First-principles data

Formula	Functional	Separation work [J m⁻²]	Work of adhesion (capped at twice the metal surface energy) [J m⁻²]	Wetting angle [degrees]	Interfacial distance [angstrom]
Sn(100)/Mo-terminated SrMoO3(001) (cubic perovskite structure) stack	r2SCAN+rVV10	1.29	1.19	0	2.67